r2SCAN meta-GGA gives Fe6RhIr (space group P4/mmm, tetragonal) a magnetic moment per formula unit of 19.21 μB.
r2SCAN meta-GGA gives GaAl2Si2C2N3 (space group Imm2, orthorhombic) a magnetic moment per formula unit of 0.00 μB.
r2SCAN meta-GGA gives La3BeAlS7 (space group P63) a magnetic moment per formula unit of 0.00 μB.
r2SCAN meta-GGA predicts that Cs2Na3(CN2)2(N3) (space group Fmm2, orthorhombic) has a magnetic moment per formula unit of 0.00 μB.
DFT (PBEsol) predicts that Fe7Au9 (space group I4/mmm, tetragonal) (remark: not the ground state) has a magnetic moment per formula unit of 2.57 μB.
r2SCAN meta-GGA predicts that Tl2GaCrO6 (space group C2/m, monoclinic) has a magnetic moment per formula unit of 0.00 μB.
r2SCAN meta-GGA predicts that W2Ga2Al2Si (space group C2/m, monoclinic) has a magnetic moment per formula unit of 0.00 μB.
r2SCAN meta-GGA gives LuTiB4 (space group P6/mmm) a magnetic moment per formula unit of 0.00 μB.
DFT (PBE) predicts that VWO5 (space group Amm2) (remark: another spin order may be lower) has a magnetic moment per formula unit of 0.86 μB.
r2SCAN meta-GGA gives Pr2AlO3N (space group Immm, orthorhombic) (remark: 4f moments left out) a magnetic moment per formula unit of 0.00 μB.
r2SCAN meta-GGA gives Tm4ZrN5 (space group C2/m, monoclinic) (remark: 4f moments left out) a magnetic moment per formula unit of 0.00 μB.
DFT (PBEsol) gives Ti3Co2PtGe3 (space group R32) (remark: another spin order may be lower) a magnetic moment per formula unit of 0.51 μB.